Calculated properties

When orthorhombic LaRh2Sn [Pmmn, orthorhombic] is calculated with r2SCAN meta-GGA, the energy above the ground-state hull is 50 meV/atom, the cohesive energy E_c is 5.27 eV per atom, the total DOS at the Fermi energy is 0.50 per eV per atom, the bare Sommerfeld coefficient is 4.72 mJ/(mol K²), the volumetric mass density is 8.88 g/cm^3 and the ΔE_f with SOC is -0.747 eV per atom.
We ran r2SCAN meta-GGA on tetragonal Sc4Cu3Ag [P4/mmm, tetragonal] and found that its energy above the ground-state hull is 2 meV/atom, its cohesive energy E_c is 4.10 eV per atom, its total DOS at the Fermi energy is 0.64 per eV per atom, its bare Sommerfeld coefficient is 12.00 mJ/(mol K²) and its volumetric mass density is 5.61 g/cm^3.
We ran r²SCAN+U+rVV10 on rhombohedral CuMn3O8 [R-3m, rhombohedral] and found that its energy above the ground-state hull is 187 meV/atom, its total DOS at the Fermi energy is 0.18 per eV per atom, its bare Sommerfeld coefficient is 5.0 mJ/(mol K²) and its volumetric mass density is 4.76 g/cm^3.
We ran r2SCAN meta-GGA on monoclinic La2Ge2Si [C2/m, monoclinic] and found that its energy above the ground-state hull is 38 meV/atom, its cohesive energy E_c is 4.87 eV per atom, its total DOS at the Fermi energy is 0.45 per eV per atom, its bare Sommerfeld coefficient is 5.25 mJ/(mol K²) and its volumetric mass density is 6.06 g/cm^3.